Calculations on tetragonal CoRuP in P4/nmm, No. 129 with r2SCAN+rVV10 yield a unit cell volume of 70.44 Å³ and a number of formula units Z of 2.

Calculations on tetragonal LiCuO in I4/mmm, No. 139 with SevenNet-l3i5 (machine-learned potential) yield a unit cell volume (Z = 8) of 280.4 Å³ and a volume per atom of 11.69 Å³.